Within r2SCAN, AgLaOTe in P4/nmm is found to have a hole Fröhlich coupling constant of 1.42, a polaron binding energy Ep (holes) of 49 meV, a m_pol (holes) of 0.69 m0 and an effective longitudinal optical phonon frequency of 34 meV. MoW₃Se₆S₂ in P3m1 was studied in r²SCAN+rVV10 and r²SCAN, where its hole Fröhlich coupling constant equals 0.020, its polaron binding energy Ep (holes) equals 0.68 meV and its m_pol (holes) equals 0.86 m0. Within r2SCAN, Ga₂BiOF₇ in Imm2 is found to have a hole Fröhlich coupling constant of 7.18 and an effective longitudinal optical phonon frequency of 53 meV. Within r2SCAN, TiSrTeO₆ in P-31c is found to have a hole Fröhlich coupling constant of 5.72 and an effective longitudinal optical phonon frequency of 65 meV.